{"formula": "Pd1 Sb3 Ti2", "sg": "P-4m2", "xc": "hybrid DFT (HSE06)", "lowest optical phonon frequency at Γ (imaginary shown as negative) [cm^-1]": 51.47}
{"formula": "PtAu5", "sg": "Cmmm", "xc": "hybrid DFT (HSE06)", "lowest optical phonon frequency at Γ (imaginary shown as negative) [cm^-1]": 67.48}
{"formula": "Ag1 Cd2 Ga1", "sg": "R3m", "case": "at the lattice parameters of AgZn2Ga", "xc": "PET-MAD-S 1.6 (machine-learned potential)", "lowest optical phonon frequency at Γ (imaginary shown as negative) [cm^-1]": 81.00}
{"formula": "Ba5 O2 Se4 Sr1", "sg": "C2/m", "xc": "SevenNet-l3i5 (machine-learned potential)", "lowest optical phonon frequency at Γ (imaginary shown as negative) [cm^-1]": 40.01}
{"formula": "Ta2CuPdAl2", "sg": "C2/m", "xc": "DFT (r2SCAN)", "lowest optical phonon frequency at Γ (imaginary shown as negative) [cm^-1]": 88.16}
{"formula": "Hf1 S1", "sg": "I4_1md", "case": "biaxially strained by -3% in the (001) plane, cell otherwise fixed", "xc": "DFT (PBEsol)", "lowest optical phonon frequency at Γ (imaginary shown as negative) [cm^-1]": 136.7}
{"formula": "Mn1 Rh1 Si1 Ti1", "sg": "F-43m", "xc": "DFT (PBEsol)", "lowest optical phonon frequency at Γ (imaginary shown as negative) [cm^-1]": 265.5}
{"formula": "O6 Pb1 Sc2 Ti1", "sg": "R3", "xc": "DFT (r2SCAN)", "lowest optical phonon frequency at Γ (imaginary shown as negative) [cm^-1]": 80.81, "ε_∞ (isotropic average)": 5.592, "long-wavelength index of refraction (isotropic average)": 2.365, "birefringence (n_e − n_o)": -0.080}
{"formula": "LiAgSi2", "sg": "P-6m2", "xc": "optPBE-vdW", "lowest optical phonon frequency at Γ (imaginary shown as negative) [cm^-1]": 59.73}
{"formula": "Au1 Ca1", "sg": "Cmcm", "xc": "DFT (PBEsol)", "lowest optical phonon frequency at Γ (imaginary shown as negative) [cm^-1]": 40.14}
{"formula": "Cu1 Li1 Sc2 Se4", "sg": "I-42m", "case": "strained +1.8% in shear between [100] and [001]", "xc": "DFT (PBEsol)", "lowest optical phonon frequency at Γ (imaginary shown as negative) [cm^-1]": 50.24, "ε_∞ (isotropic average)": 7.065, "long-wavelength index of refraction (isotropic average)": 2.658}
{"formula": "Ge3 Mo1 Si1 W1", "sg": "Cm", "xc": "hybrid DFT (HSE06)", "lowest optical phonon frequency at Γ (imaginary shown as negative) [cm^-1]": 126.0}
{"formula": "Al1 As2 Y1", "sg": "P3m1", "xc": "DFT (PBEsol)", "lowest optical phonon frequency at Γ (imaginary shown as negative) [cm^-1]": 34.09, "ε_∞ (isotropic average)": 9.829, "long-wavelength index of refraction (isotropic average)": 3.135}
{"formula": "Ge1 Sb2 Si1 Ti2", "sg": "P-4m2", "xc": "PET-OMat-S (machine-learned potential)", "lowest optical phonon frequency at Γ (imaginary shown as negative) [cm^-1]": 104.6}
{"formula": "Al2 Bi1 Sb1 Te4", "sg": "P2/m", "xc": "DFT (r2SCAN)", "lowest optical phonon frequency at Γ (imaginary shown as negative) [cm^-1]": -41.72}
{"formula": "Li1 O1", "sg": "C2/m", "case": "under 3 GPa", "xc": "DFT (PBEsol)", "lowest optical phonon frequency at Γ (imaginary shown as negative) [cm^-1]": 200.1, "orientation-averaged phonon thermal conductivity at room temperature [W/(m·K)]": 13.80, "orientation-averaged phonon thermal conductivity at room temperature for isotopically pure material [W/(m·K)]": 13.93}
{"formula": "Cd3 Mn1 Se4", "sg": "R3m", "xc": "DFT (PBEsol)", "remark": "not the ground state", "lowest optical phonon frequency at Γ (imaginary shown as negative) [cm^-1]": 26.88}
{"formula": "B27 TiSi", "case": "strained +1.12% in shear between [100] and [010]", "xc": "DFT (PBEsol)", "lowest optical phonon frequency at Γ (imaginary shown as negative) [cm^-1]": 170.9}
{"formula": "Hg7S4Se3", "sg": "R3m", "xc": "DFT (PBEsol)", "remark": "metallic, and in good metals electrons carry most of the heat; the lattice part leaves out scattering by electrons, so may be too high", "lowest optical phonon frequency at Γ (imaginary shown as negative) [cm^-1]": 14.51, "orientation-averaged phonon thermal conductivity at room temperature [W/(m·K)]": 0.685, "basal-plane (⊥ c) lattice thermal conductivity at room temperature [W/(m·K)]": 0.658, "κ_ph ∥ c at room temperature [W/(m·K)]": 0.738, "orientation-averaged phonon thermal conductivity at room temperature for isotopically pure material [W/(m·K)]": 0.686}
{"formula": "Cl4 I2 Rb2 S1", "sg": "I4/mmm", "xc": "DFT (PBEsol)", "lowest optical phonon frequency at Γ (imaginary shown as negative) [cm^-1]": 23.65}
{"formula": "In4PAs2Sb", "sg": "P-4m2", "xc": "PET-OMAD-S (machine-learned potential)", "lowest optical phonon frequency at Γ (imaginary shown as negative) [cm^-1]": 39.01}
{"formula": "Ge1 Si3", "sg": "Pmn2_1", "lab value": "Si0.75Ge0.25 (alloy, amorphous): thermal conductivity 0.76 W/(m K) (film, differential 3-omega)", "xc": "DFT (r2SCAN)", "lowest optical phonon frequency at Γ (imaginary shown as negative) [cm^-1]": 106.1, "orientation-averaged phonon thermal conductivity at room temperature [W/(m·K)]": 63.75, "orientation-averaged phonon thermal conductivity at room temperature for isotopically pure material [W/(m·K)]": 70.89}
{"formula": "In2 S3", "sg": "Fddd", "xc": "DFT (PBEsol)", "lowest optical phonon frequency at Γ (imaginary shown as negative) [cm^-1]": 42.94}
{"formula": "Cd1 Li1 O2 Rb1", "sg": "C2/m", "case": "+2% (001) biaxial strain", "xc": "DFT (PBEsol)", "lowest optical phonon frequency at Γ (imaginary shown as negative) [cm^-1]": 50.90, "ε_∞ (isotropic average)": 3.968, "long-wavelength index of refraction (isotropic average)": 1.992}
{"formula": "Ge1 Li1 Ni1 Sc1", "sg": "F-43m", "xc": "DFT (PBEsol)", "lowest optical phonon frequency at Γ (imaginary shown as negative) [cm^-1]": 181.2, "birefringence (n_e − n_o)": 0.000}
{"formula": "Cl6 Rb2 Zr1", "sg": "R-3", "xc": "r2SCAN+D3(BJ)", "lowest optical phonon frequency at Γ (imaginary shown as negative) [cm^-1]": 23.96}
{"formula": "Al2 O5 Zr1", "sg": "Cmcm", "case": "biaxially strained by +1% in the (001) plane, cell otherwise fixed", "xc": "DFT (PBEsol)", "lowest optical phonon frequency at Γ (imaginary shown as negative) [cm^-1]": 43.12, "ε_∞ (isotropic average)": 3.713, "long-wavelength index of refraction (isotropic average)": 1.927}
{"formula": "SnGe3O4", "sg": "P1", "case": "+2.25% biaxial strain in the (001) plane", "xc": "DFT-LDA", "lowest optical phonon frequency at Γ (imaginary shown as negative) [cm^-1]": 86.47}
{"formula": "Ca1 Cu2 Ge1 S4", "sg": "I222", "xc": "DFT (PBEsol)", "lowest optical phonon frequency at Γ (imaginary shown as negative) [cm^-1]": 54.93}
{"formula": "hexagonal Mn3Ge", "sg": "P63/mmc", "case": "+0.8% biaxial strain in the (0001) plane", "xc": "DFT (PBEsol)", "lowest optical phonon frequency at Γ (imaginary shown as negative) [cm^-1]": 126.9}
{"formula": "P3 Pd4 Sr2", "sg": "I-4m2", "xc": "DFT (PBEsol)", "lowest optical phonon frequency at Γ (imaginary shown as negative) [cm^-1]": 74.02}
{"formula": "Ir1 Ti4", "sg": "I4/m", "xc": "DFT (PBEsol)", "lowest optical phonon frequency at Γ (imaginary shown as negative) [cm^-1]": 154.1}